DFT results

Formula	Space group	Case	Theory	Result
β-zinc molybdate	-	Sn(Zn)	the study of a defect in HSE06 (with r2SCAN's lattice and size correction)	donor level below the CBM (HSE06) 0.04 eV; deepest defect level from the nearest band edge (HSE06) 0.65 eV
Sr3SnSe4	I-43m	As on Se's site	the study of a defect in HSE06 (with r2SCAN's lattice and size correction)	donor level below the CBM (HSE06) 2.22 eV; acceptor transition level of the defect above the valence band maximum (HSE06) 0.43 eV; deepest defect level from the nearest band edge (HSE06) 0.43 eV